First-principles data

BiSbAs2 (R3m) was studied in r2SCAN+rVV10, where its volume of the conventional unit cell (hexagonal axes, 12 atoms) equals 338.7 Å³ and its volume per atom equals 28.23 Å³.
Within r2SCAN, the gold oxide AuO (C2/c) is found to have a cell volume (Z = 8) of 256.6 Å³.
Ba3Ir2Ga (P21/c) was studied in r2SCAN, where its volume of the conventional unit cell equals 774.5 Å³ and its number of atoms in the cell equals 24.
W2TeS3 (P-6m2) was studied in r2SCAN+rVV10, where its unit cell volume equals 237.2 Å³ and its number of formula units Z equals 2.